At the r²SCAN+rVV10 with HSE06 band edges level, Mn on the In site in In2AlSb3 in I-4m2 (under the most favorable growth conditions for the defect) shows a defect formation energy at the valence band maximum (q = -2) of 2.76 eV.

At the r²SCAN+rVV10 with HSE06 band edges level, a missing Cs atom in Cs3Pr2PmS6 in C2/m (at (0, 0.33, 0), Wyckoff 4g, synthesis conditions most conducive to this defect) (remark: further charges may be stable) shows a defect formation energy at the valence band maximum (q = 0) of 1.62 eV and a defect formation energy at the valence band maximum (q = -1) of 2.03 eV.

At the r²SCAN with HSE06 band edges level, a S-on-N antisite defect in Hf2N2S in Immm (under the most favorable growth conditions for the defect) shows a defect formation energy at the valence band maximum (q = +1) of -0.67 eV, a defect formation energy at the valence band maximum (q = 0) of 2.04 eV, a defect formation energy at the valence band maximum (q = -1) of 4.80 eV, a defect formation energy at the valence band maximum (q = -2) of 7.65 eV and a defect formation energy at the valence band maximum (q = -3) of 10.72 eV.

According to r²SCAN with HSE06 band edges, a missing Na atom in Na3AsS3 (trisodium trithioarsenite) in P2_13 (4a site (0.08, 0.08, 0.08), most favorable growth conditions for the defect) (remark: further charges may be stable) has a defect formation energy at the valence band maximum (q = 0) of 0.67 eV and a defect formation energy at the valence band maximum (q = -1) of 1.72 eV.

According to r²SCAN with HSE06 band edges, N on the O site in Ca4Si2O7F2 in P2_1/c (4e position (0.44, 0.23, 0.62), grown under conditions most conducive to this defect) (remark: further charges may be stable) has a defect formation energy at the valence band maximum (q = 0) of 2.02 eV and a defect formation energy at the valence band maximum (q = -1) of 4.60 eV.

According to r²SCAN+rVV10 with HSE06 band edges, F on the Te site in CdZnTe2 in P-4m2 (under the most favorable growth conditions for the defect) has a defect formation energy at the valence band maximum (q = +1) of 0.66 eV, a defect formation energy at the valence band maximum (q = 0) of 2.02 eV, a defect formation energy at the valence band maximum (q = -1) of 2.71 eV and a defect formation energy at the valence band maximum (q = -2) of 5.09 eV.

At the r²SCAN+rVV10 with HSE06 band edges level, Li on Cd's site in MgCdTe2 in R3m (in the growth that favours it most) shows a defect formation energy at the valence band maximum (q = +1) of 1.32 eV, a defect formation energy at the valence band maximum (q = 0) of 1.22 eV and a defect formation energy at the valence band maximum (q = -1) of 1.33 eV.

At the r²SCAN with HSE06 band edges level, a missing N atom in InGa7N8 in Cm (Wyckoff 2a, (x, y, z) = (0.69, 0, 0.0), μ_i fixed by the compound's decomposition products) (remark: further charges may be stable) shows a defect formation energy at the valence band maximum (q = +3) of -0.12 eV, a defect formation energy at the valence band maximum (q = +2) of 0.50 eV, a defect formation energy at the valence band maximum (q = +1) of 1.11 eV and a defect formation energy at the valence band maximum (q = 0) of 3.78 eV.

According to r²SCAN with HSE06 band edges, Al on the Zn site in Mg3ZnO4 in Pmmm (under the most favorable growth conditions for the defect) has a defect formation energy at the valence band maximum (q = +1) of -2.53 eV and a defect formation energy at the valence band maximum (q = 0) of 2.31 eV.

At the r²SCAN with HSE06 band edges level, P on the Si site in zinc orthosilicate phase III (under the most favorable growth conditions for the defect) shows a defect formation energy at the valence band maximum (q = +1) of -3.37 eV and a defect formation energy at the valence band maximum (q = 0) of 1.21 eV.

At the r²SCAN with HSE06 band edges level, a missing Y atom in YOF (yttrium oxide fluoride) in Pnma (under the most favorable growth conditions for the defect) (remark: further charges may be stable) shows a defect formation energy at the valence band maximum (q = -3) of 11.69 eV.

According to r²SCAN with HSE06 band edges, O on the Se site in cubic iron diselenide (under the most favorable growth conditions for the defect) has a defect formation energy at the valence band maximum (q = +2) of -0.03 eV, a defect formation energy at the valence band maximum (q = +1) of 1.49 eV and a defect formation energy at the valence band maximum (q = 0) of 2.63 eV.